Cu3Rh2La [P6/mmm, hexagonal] by DFT-r2SCAN → states at the Fermi level per eV per atom of its element (La 5d) 0.58, states at the Fermi level per eV per atom of its element (La 4f) 0.083, states at the Fermi level per eV per atom of its element (Rh 4d) 1.34, states at the Fermi level per eV per atom of its element (Cu 3d) 0.13
ZnWO4(110) on a ScNbO4(110) substrate, fit 4 by r²SCAN+rVV10 → work of separation 2.47 J/m², shortest distance across 1.92 Å, interface dipole 1.32 eV
distorted infinite-layer FeCaO2 by r²SCAN+U → log moment slope with log volume 0.09, hydrostatic bulk modulus 97.9 GPa
CsPuTe2 [R-3m] by r²SCAN+rVV10 → nearest neighbours (Pu–Te) 3.17 Å, nearest neighbours (Cs–Te) 3.80 Å
YLa3Se6 [P3m1, trigonal] by DFT-r2SCAN → lowest optical phonon at the zone centre (negative if imaginary) 44.16 cm⁻¹
Mg2PdBi2 [Ibam] by DFT-HSE06 → theoretical band gap with spin-orbit coupling 0.00 eV
Ru2Bi4O11(001) surface [P-1, triclinic], a half-occupied layer of O termination above O by DFT-r2SCAN → tensile surface stress averaged over directions -0.3 N/m
GdBa2SbO6 [R-3, rhombohedral] by DFT-r2SCAN → nearest neighbours (Sb–O) 1.99 Å, nearest neighbours (Gd–O) 2.26 Å, nearest neighbours (Ba–O) 2.87 Å
ordered SrCu2Sb1.5As0.5 [P-4m2, tetragonal] by DFT-r2SCAN → theoretical band gap 0.00 eV
P-3m1 SiTe2(0001) on P-4m2 AlGaAs2(112) [zincblende (110)] by r²SCAN+rVV10 with HSE06 band edges (remark: this method failed a lab check: a barrier's change between two metals on one substrate) → electron barrier 1.04 eV, hole barrier 0.707 eV
Ga2Se5 [C2/m, monoclinic], mobile electrons by HSE06 + SOC → Seebeck coefficient at 900 K (doping 1e+18 per cm³) -575 μV/K, Seebeck coefficient at 900 K (doping 1e+19 per cm³) -379 μV/K, Seebeck coefficient at 900 K (doping 1e+20 per cm³) -200 μV/K, Seebeck coefficient at 900 K (doping 1e+21 per cm³) -67 μV/K
rhombohedral bismuth [R-3m, rhombohedral] by r²SCAN+rVV10 → mean on site force constant (Bi) 76 N/m
CrTlCsCl6 [P312, trigonal] by r²SCAN+U+rVV10 → mean electron effective mass 3.00 electron masses
La2NiGe3 [P6/mmm] by DFT-r2SCAN → reflectance (450 nm) 43 %, reflectance (550 nm) 54 %, reflectance (633 nm) 49 %, reflectance (650 nm) 49 %
RhMgY [Pnma, orthorhombic] by DFT-r2SCAN → shear modulus 31.3 GPa, Young's modulus 83.7 GPa, Poisson ratio 0.34, density 5.82 g/cm³, hydrostatic bulk modulus 86.2 GPa, universal anisotropy index 0.42
Ga8As7P [F-43m], electrons by r²SCAN + SOC → highest power factor over relaxation time (with a coefficient of at least 100 microvolt per K, 300 K) 0.96 ×10¹⁰ W/(m K² s)